| Crystal | Symmetry | Case | Functional | Remark | Thermopower at 900 K for a doping level of 1e+18 cm⁻³ [uV/K] | Thermopower at 900 K for a doping level of 1e+19 cm⁻³ [uV/K] | Thermopower at 900 K for a doping level of 1e+20 cm⁻³ [uV/K] | Thermopower at 900 K for a doping level of 1e+21 cm⁻³ [uV/K] |
|---|---|---|---|---|---|---|---|---|
| orthorhombic BaSi₂B₂O₈ | No. 62 | holes in the valence band | HSE06 + SOC | The holes are so heavy that they may hop rather than move in bands, which the calculation assumes | 821 | 622 | 424 | 223 |